DFT results

With r²SCAN, we obtain for Y2PtGe3 (Fmmm) a mean Bader charge (Y) of 1.75 e, a mean Bader charge (Pt) of -1.58 e and a mean Bader charge (Ge) of -0.64 e. Calculations on holes in HgSO4 (Pmn21) with HSE06 + SOC yield a Seebeck coefficient at 900 K (doping 1e+18 per cm³) of 806 μV/K, a Seebeck coefficient at 900 K (doping 1e+19 per cm³) of 608 μV/K, a Seebeck coefficient at 900 K (doping 1e+20 per cm³) of 410 μV/K and a Seebeck coefficient at 900 K (doping 1e+21 per cm³) of 212 μV/K. Calculations on CoNi4 (R-3m) with r²SCAN yield a mean linear thermal expansion at 300 K of 11.4 ppm/K, a mean linear thermal expansion from 300 to 1000 K of 12.2 ppm/K, a fully quasi harmonic thermal expansion at 300 K of 12.1 ppm/K, an electrons part of thermal expansion of 0.1 ppm/K, a mean Gruneisen parameter at 300 K of 1.96 and a thermal pressure at 300 K of 7.3 MPa/K. Calculations on TlLaCu6O8 (Fm-3m) with r²SCAN+U yield a density of 6.70 g/cm³.